DFT results

1. SmBS3 [#33], absolute temperature 600 K: r2SCAN lattice thermal conductivity (κl) along [100] 0.88 W/m·K, κL along b 0.81 W/m·K, κL along c 1.1 W/m·K
2. Cr2Ru3Sn [#123]: PBEsol+DMFT max. long-lived d moment (PM state) 1.125 μ_B, maximum equal-time d-shell moment 2.304 μ_B, quasiparticle mass enhancement 1.770
3. Ag6Cu [#139], Cd replacing Ag (Cd_{Ag}) (site 1 of 3), sublattice concentration 1/30: PBEsol substitution energy E_sub -0.22 eV
4. Cd4TeSe3 [P-43m], N on Se's site, in the growth that favours it most: r2SCAN+rVV10 with HSE06 band edges (remark: further charges may be stable) E_form (EF at midgap) 2.95 eV
5. Ca8P5Se [#82]: r2SCAN P 3p orbital occupancy per atom 4.9, barycentre of the filled part of the P 3p band referenced to the Fermi energy -1.08 eV, Se 4p orbital occupancy per atom 5.4, barycentre of the filled part of the Se 4p band referenced to the Fermi energy -2.73 eV
6. ScHS [#187]: r2SCAN dNN(Sc–H) 2.02 Å, dNN(Sc–S) 2.68 Å
7. CuPtPS2 [Cmc21]: r2SCAN (remark: signs depend on the cell's orientation) piezoelectric stress constant (e15) 0.04 C/m2, piezoelectric stress constant (e24) -0.07 C/m2, piezoelectric stress constant (e31) 0.41 C/m2, piezoelectric stress constant (e32) -0.09 C/m2, piezoelectric stress constant (e33) -0.27 C/m2
8. Cu3NbTe2Se2 [#35]: r2SCAN+rVV10 volume 23.9 Å^3/atom
9. CaLaFeTaO6 [#7]: r2SCAN+U shifted to the HSE06 gap RI at 589 nm (23° from the c axis) 2.15, principal refractive index at 589 nm (12° from a) 2.19, index of refraction along b at a wavelength of 589 nm 2.19
10. dicalcium lead tetraoxide (Ca2PbO4) [#55]: r2SCAN bulk modulus K 118 GPa
11. Ni3Mg/a-Al2O3 interface: r2SCAN (remark: a learned potential made the glass) work function of the separated electrode 3.427 eV, W_sep (unrelaxed) 1.957 J m⁻²
12. ThRh3 (110) deposited on LiZnN (110): r2SCAN+rVV10 minimum interfacial distance 1.96 Å, interface dipole (ID) 0.48 eV